{"compound": "CuS3O9", "space_group": "Cc", "method": "DFT-r2SCAN", "volume of the conventional unit cell (Z = 4) [Å³]": 708.8}
{"compound": "Mo2RhPt", "space_group": "Pmmm", "method": "DFT (LDA)", "volume of the conventional unit cell (Z = 1) [Å³]": 57.50}
{"compound": "CdZnS2", "space_group": "Cm", "method": "DFT-PBEsol", "volume of the conventional unit cell (16 atoms) [Å³]": 350.2, "volume per atom [Å³]": 21.89}
{"compound": "Sr2SnO4 (strontium orthostannate)", "space_group": "Pbam", "method": "DFT-r2SCAN", "volume of the conventional unit cell [Å³]": 207.3, "number of atoms in the cell": 14}
{"compound": "Pb3HfTi2O9", "space_group": "Cm", "method": "MACE-MPA-0+D3(BJ) (machine-learned potential)", "volume of the conventional unit cell (Z = 2) [Å³]": 399.1}
{"compound": "Ni2SiGe", "space_group": "Fm-3m", "method": "SCAN", "volume of the conventional unit cell [Å³]": 185.6, "number of formula units Z": 4}
{"compound": "SrBi6V4O20", "space_group": "P-1", "method": "DFT-r2SCAN", "volume of the conventional unit cell (Z = 1) [Å³]": 461.9}
{"compound": "AgAlSe2 (silver aluminum selenide)", "space_group": "P3m1", "method": "DFT-r2SCAN", "volume of the conventional unit cell [Å³]": 85.63, "number of atoms in the cell": 4, "volume per atom [Å³]": 21.41}
{"compound": "MnMoO4 (manganese molybdate)", "space_group": "P4/nbm", "method": "DFT-r2SCAN", "remark": "not the ground state", "volume of the conventional unit cell [Å³]": 133.5, "number of formula units Z": 2}
{"compound": "delta-WN", "space_group": "P-6m2", "method": "DFT-r2SCAN", "volume of the conventional unit cell [Å³]": 20.50, "number of atoms in the cell": 2}
{"compound": "Ce2ScSi2", "space_group": "P4/mbm", "method": "DFT-PBE", "volume of the conventional unit cell (10 atoms) [Å³]": 231.8}
{"compound": "Mg2SnO4 (magnesium orthostannate)", "space_group": "I4/mmm", "method": "r2SCAN+rVV10", "volume of the conventional unit cell (14 atoms) [Å³]": 152.6, "volume per atom [Å³]": 10.90}
{"compound": "L12 Pt3In", "space_group": "Pm-3m", "method": "DFT-r2SCAN", "volume of the conventional unit cell (4 atoms) [Å³]": 64.68}
{"compound": "fluorite-type germanium dioxide", "method": "r2SCAN+D3(BJ)", "volume of the conventional unit cell [Å³]": 106.6, "number of atoms in the cell": 12}
{"compound": "TiRu7", "space_group": "Cmm2", "method": "DFT-r2SCAN", "volume of the conventional unit cell [Å³]": 219.4, "number of atoms in the cell": 16}
{"compound": "LiHCl2", "space_group": "R-3m", "method": "DFT-r2SCAN", "volume of the conventional unit cell (hexagonal axes) [Å³]": 217.6, "number of atoms in the cell": 12, "volume per atom [Å³]": 18.13}
{"compound": "YLuInO2", "space_group": "I4mm", "method": "DFT-r2SCAN", "volume of the conventional unit cell (Z = 2) [Å³]": 201.4, "volume per atom [Å³]": 20.14}
{"compound": "Li2UF5", "space_group": "Cmmm", "method": "r2SCAN+U", "volume of the conventional unit cell [Å³]": 168.6, "number of formula units Z": 2}
{"compound": "Si5GeC2", "space_group": "P-42m", "method": "PET-OMAD-S (machine-learned potential)", "volume of the conventional unit cell [Å³]": 118.2, "number of atoms in the cell": 8}
{"compound": "Ti2RhPtZn2", "space_group": "P-6m2", "method": "DFT-HSE06", "volume of the conventional unit cell [Å³]": 87.59, "number of atoms in the cell": 6}
{"compound": "MoW2O9", "space_group": "Cmmm", "method": "DFT-PBE", "volume of the conventional unit cell (24 atoms) [Å³]": 368.2}
{"compound": "HfMo2Si6", "space_group": "C222", "method": "PET-OMAD-S (machine-learned potential)", "volume of the conventional unit cell (Z = 2) [Å³]": 252.4}
{"compound": "Hg2GeTe4", "space_group": "I-42m", "method": "DFT-HSE06", "volume of the conventional unit cell [Å³]": 493.2, "number of formula units Z": 2}
{"compound": "ScGaAl2N4", "space_group": "R3m", "method": "DFT-r2SCAN", "volume of the conventional unit cell (hexagonal axes, 24 atoms) [Å³]": 279.9, "volume per atom [Å³]": 11.66}